Calculated properties

r2SCAN+SOC run on lanthanum diarsenide (space group P2₁/c), hole transport (remark: The undoped crystal's own electrons and holes change the coefficient by 10 μV/K or more up to 10¹⁸ per cm³ at 300 K, up to 10¹⁹ at 600 K and up to 10²⁰ at 900 K, and the second set's often at heavier doping and lower temperature too. Those values, of which some even have their sign reversed, hang on the gap, and on giving electrons and holes the same relaxation time. r2SCAN usually makes a gap too narrow. HSE06 gives these bands a gap of 0.37 eV) finished: Seebeck coefficient at 900 K (doping 1e+18 per cm³) = -29 μV/K, Seebeck coefficient at 900 K (doping 1e+19 per cm³) = 31 μV/K, Seebeck coefficient at 900 K (doping 1e+20 per cm³) = 221 μV/K, Seebeck coefficient at 900 K (doping 1e+21 per cm³) = 112 μV/K
r2SCAN+rVV10 with HSE06 band edges run on strontium selenite (space group P2₁/c), sulfur-for-oxygen substitution, 4e site (0.35, -0.06, 0.77) (remark: further charges may be stable) finished: transition level above valence band (+1/0) = 1.02 eV, transition level below conduction band (+1/0) = 4.86 eV
HSE06+SOC run on In₀.₁₈₇₅Ga₀.₈₁₂₅As/GaAs₀.₈₇₅P₀.₁₂₅ heterojunction (substrate: GaAs(001)) finished: electron barrier from the first layer into the second = 0.255 eV, hole barrier from the first layer into the second = 0.112 eV, calculated first layer's gap = 1.03 eV, calculated second layer's gap = 1.40 eV
r2SCAN meta-GGA run on SrSc₂S₄ (space group Pnma) finished: elastic constant (C44) = 50.6 GPa, elastic constant (C55) = 36.2 GPa, elastic constant (C66) = 40.1 GPa
r2SCAN meta-GGA run on Pt₂Ti₃Mo₂N₄ (space group P3̄m1) finished: density = 10.46 g/cm³, energy above competing phases = 125 meV/atom, cohesive energy = 6.22 eV/atom, states at Fermi level = 0.55 per eV per atom
r2SCAN+rVV10 run on C14H16O2 (space group P21) finished: volume = 8.1 Å³ per atom
r2SCAN+U run on Cs₂CrH₄F₁₀ (space group P2₁/c) finished: net magnetic moment = 0.12 μB per atom
r2SCAN meta-GGA run on Rb₅PaO₅ (space group C2/c) finished: formation energy = -2.20 eV per atom